| crystal | symmetry | theory | DOS effective mass m$_d$* of the conduction band [m_e] | effective DOS N$_c$ (T = 300 K) [per cm³] | gap to the next-higher conduction band [eV] | hole effective mass m$_h$* [m_e] | density of states effective mass of holes [m_e] | valence band effective density of states N$_v$ at 300 K [per cm³] |
|---|---|---|---|---|---|---|---|---|
| CaHfO3 | I4/mcm | r2SCAN | 1.7 | 5.7e+19 | 0.00 | 1.2 | 5.9 | 3.6e+20 |
| Fr1 Ga1 H1 O10 P3 | #5 | r2SCAN | 0.47 | 8.1e+18 | 1.69 | 10 | 15 | 1.5e+21 |
| Br8 Ga2 K1 Na1 | #148 | r²SCAN+rVV10 | 0.47 | 8.1e+18 | 0.53 | 8.1 | 16 | 1.5e+21 |
| C$_{15}$H$_{19}$NO$_3$ | #4 | r²SCAN+rVV10 | 13 | 1.1e+21 | 0.00 | 49 | 17 | 1.7e+21 |